1T-HfS2
functional: LDA
unit cell volume: 62.24 Å³
number of atoms in the cell: 3